| Formula | Symmetry | Method | Remark | Result |
|---|---|---|---|---|
| Sr2IrH5 | I4mm | DFT (LDA) | - | conventional cell volume (16 atoms) 209.8 Å³ |
| CrB-type NiB | - | DFT-PBE | - | unit cell volume 64.72 Å³; number of formula units Z 4 |
| CoB | P63/mmc | mBEEF | - | volume of the conventional unit cell (Z = 2) 31.47 Å³ |
| Hf4CN2 | I-4m2 | PET-MAD-S 1.6 (machine-learned potential) | - | conventional cell volume (Z = 2) 189.1 Å³; volume per atom 13.51 Å³ |
| SrSn2Se4 | Fdd2 | DFT (r2SCAN) | it relaxed far from the starting structure | volume of the conventional unit cell 6989 Å³; number of formula units Z 32; volume per atom 31.20 Å³ |
| MgF2 | I41/amd | hybrid DFT (HSE06) | - | volume of the conventional unit cell 145.7 Å³; number of atoms in the cell 12 |
| PtSe | P42/mmc | hybrid DFT (HSE06) | - | unit cell volume (Z = 2) 86.46 Å³ |
| ReFeNi2 | C2/m | DFT (r2SCAN) | - | volume of the conventional unit cell 1936 Å³; number of formula units Z 40 |
| Ti4ZrN4 | I4/m | HSEsol | - | cell volume 191.9 Å³; number of formula units Z 2 |
| V6WCr | P4/mmm | DFT-PBEsol | - | unit cell volume (8 atoms) 104.9 Å³ |
| InGa2AlO6 | P-1 | hybrid DFT (HSE06) | - | cell volume V 221.4 Å³; number of formula units Z 2; volume per atom 11.07 Å³ |
| CuAl2PSe2 | I-4m2 | DFT (LDA) | - | conventional cell volume (12 atoms) 246.9 Å³ |
| Pd2Au2Zn | I4/mmm | PET-OMat-S (machine-learned potential) | - | cell volume V 160.1 Å³; number of formula units Z 2 |
| BaAg2Te2 | Pnma | r2SCAN+rVV10 | - | unit cell volume (20 atoms) 593.6 Å³ |
| Ba2LaGaTe5 | Cmc21 | r2SCAN+rVV10 | - | cell volume V 1321 Å³; number of formula units Z 4 |
| Mg3PBrI2 | Pm | DFT (r2SCAN) | - | conventional cell volume 231.7 Å³; number of atoms in the cell 7 |
| K2TaNbSe6 | Pmm2 | DFT-PBE | - | conventional cell volume 292.9 Å³; number of formula units Z 1; volume per atom 29.29 Å³ |
| HfTaB4 | P6/mmm | DFT (r2SCAN) | - | unit cell volume (6 atoms) 56.81 Å³ |
| Pd3PtSi2 | I-42d | DFT (r2SCAN) | - | volume of the conventional unit cell (24 atoms) 368.2 Å³ |
| PbHg2O4 | Pbam | hybrid DFT (HSE06) | - | unit cell volume (14 atoms) 206.1 Å³; volume per atom 14.72 Å³ |
| Mg2MnPBr3 | P3m1 | DFT (r2SCAN) | - | volume of the unit cell 342.6 Å³; number of atoms in the cell 14; volume per atom 24.47 Å³ |
| HfTi2Fe3Rh3Ga3 | Imm2 | DFT-PBEsol | - | unit cell volume 318.1 Å³; number of atoms in the cell 24 |
| pyrite-type PtAs2 | - | DFT (r2SCAN) | - | volume of the conventional unit cell (12 atoms) 217.0 Å³ |
| Ag4CuI4Br | I-4 | r2SCAN+rVV10 | - | conventional cell volume 636.6 Å³; number of atoms in the cell 20; volume per atom 31.83 Å³ |